{"formula": "tetragonal MnCo3Ga4", "sg": "P4/mmm", "xc": "r²SCAN", "unit cell volume [Å³]": 97.68, "number of formula units Z": 1}
{"formula": "triclinic B2N2Se", "sg": "P1", "xc": "r²SCAN", "unit cell volume [Å³]": 273.6, "number of formula units Z": 3}
{"formula": "Sr2Zn4SnSi3", "sg": "P-4m2", "xc": "r²SCAN", "unit cell volume (10 atoms) [Å³]": 203.3}
{"formula": "SrLa2Sn2", "sg": "P4/mbm", "xc": "r²SCAN", "unit cell volume (Z = 2) [Å³]": 346.1, "volume per atom [Å³]": 34.61}
{"formula": "pyrochlore bismuth pyrotitanate", "xc": "r2SCANh", "unit cell volume (Z = 8) [Å³]": 1089}
{"formula": "trigonal SrPbSO6", "sg": "P312", "xc": "MACE-MPA-0+D3(BJ) (machine-learned potential)", "unit cell volume [Å³]": 122.3, "number of atoms in the cell": 9}
{"formula": "orthorhombic Ru3Co5", "sg": "Pmm2", "xc": "r²SCAN", "unit cell volume [Å³]": 95.41, "number of atoms in the cell": 8}
{"formula": "K3B6O10Br", "sg": "R3m", "xc": "LAK", "unit cell volume (hexagonal axes) [Å³]": 782.4, "number of atoms in the cell": 60}
{"formula": "triclinic WMo2", "sg": "P-1", "xc": "HSE", "unit cell volume (Z = 2) [Å³]": 93.28}
{"formula": "orthorhombic Ba2Cd2Au4ZnAg", "sg": "C222", "xc": "GGA-PBEsol", "unit cell volume (20 atoms) [Å³]": 474.8}
{"formula": "Mo5B2Si", "sg": "I4/mcm", "xc": "GGA-PBEsol", "unit cell volume [Å³]": 397.2, "number of atoms in the cell": 32}
{"formula": "tetragonal Nb2B", "sg": "I4/m", "xc": "r²SCAN", "unit cell volume (12 atoms) [Å³]": 164.5}
{"formula": "monoclinic IrRhAl4", "sg": "C2/m", "xc": "r²SCAN", "unit cell volume (12 atoms) [Å³]": 167.7}
{"formula": "MoTe2", "sg": "P-6m2", "xc": "r2SCAN+rVV10", "unit cell volume [Å³]": 84.84, "number of atoms in the cell": 3}
{"formula": "LaBiAl2O6", "sg": "I-42m", "xc": "PBE+D3", "unit cell volume [Å³]": 219.0, "number of formula units Z": 2}
{"formula": "monoclinic HfZr2TiN4", "sg": "P2/m", "xc": "PET-OMAD-S (machine-learned potential)", "unit cell volume [Å³]": 88.74, "number of atoms in the cell": 8}
{"formula": "monoclinic BiCoO3 (bismuth cobaltite)", "sg": "P21/m", "xc": "r2SCAN+U", "unit cell volume [Å³]": 247.8, "number of formula units Z": 4, "volume per atom [Å³]": 12.39}
{"formula": "orthorhombic ordered RhCd0.5Hg1.5", "sg": "Cmmm", "xc": "HSE", "unit cell volume [Å³]": 215.0, "number of atoms in the cell": 12}
{"formula": "trigonal In4Al2PAs5", "sg": "P3m1", "xc": "PET-MAD-S 1.6 (machine-learned potential)", "unit cell volume [Å³]": 312.8, "number of formula units Z": 1}
{"formula": "hexagonal WP (tungsten phosphide)", "sg": "P63/mmc", "xc": "MACE-MPA-0 (machine-learned potential)", "unit cell volume [Å³]": 116.3, "number of atoms in the cell": 8}
{"formula": "tetragonal Mn2FeAl3", "sg": "P4/mmm", "xc": "r²SCAN", "remark": "doubtful", "unit cell volume [Å³]": 77.89, "number of atoms in the cell": 6}
{"formula": "monoclinic PdAu3Sn6", "sg": "P21/c", "xc": "r²SCAN", "unit cell volume [Å³]": 463.4, "number of formula units Z": 2, "volume per atom [Å³]": 23.17}
{"formula": "trigonal BeS (beryllium sulfide)", "sg": "P-3m1", "xc": "SevenNet-0+D3(BJ) (machine-learned potential)", "unit cell volume [Å³]": 64.05, "number of formula units Z": 2, "volume per atom [Å³]": 16.01}
{"formula": "rhombohedral AgCoAl", "sg": "R3m", "xc": "GGA-PBE", "unit cell volume (hexagonal axes, Z = 3) [Å³]": 130.8}
{"formula": "monoclinic Au2InGaO4", "sg": "C2/m", "xc": "MACE-MPA-0 (machine-learned potential)", "unit cell volume (16 atoms) [Å³]": 224.8}
{"formula": "trigonal Ag2PdCl6", "sg": "P-31m", "xc": "r²SCAN", "unit cell volume [Å³]": 236.2, "number of formula units Z": 1, "volume per atom [Å³]": 26.24}
{"formula": "monoclinic NiPtP4", "sg": "P2/m", "xc": "r2SCAN+rVV10", "unit cell volume [Å³]": 89.28, "number of formula units Z": 1}
{"formula": "CdHgSe2", "sg": "P4/mmm", "xc": "PBEsol+D3(BJ)", "unit cell volume (4 atoms) [Å³]": 87.36}
{"formula": "diamond-cubic Ge", "sg": "Fd-3m", "xc": "GFN1-xTB (tight binding)", "unit cell volume (8 atoms) [Å³]": 195.1}
{"formula": "monoclinic SnPtS3Se", "sg": "Cm", "xc": "rVV10", "unit cell volume [Å³]": 536.7, "number of atoms in the cell": 24}
{"formula": "monoclinic ZnCO3·5H2O", "sg": "P21/c", "xc": "r2SCAN+rVV10", "unit cell volume [Å³]": 656.0, "number of formula units Z": 4}
{"formula": "trigonal Na3ScBr6", "sg": "P-31c", "xc": "r²SCAN", "unit cell volume (20 atoms) [Å³]": 599.2}